{"formula": "rhombohedral AsLiNa5Sb", "sg": "R3m", "xc": "HSE06", "calculated bandgap energy [eV]": 0.52}
{"formula": "tetragonal B18La2Sr", "sg": "P4/mmm", "xc": "r2SCAN", "lightness in the CIE L*a*b* color space": 55, "color coordinate a*": -10, "b* (CIELAB color)": -7, "CIELAB chroma C*": 12}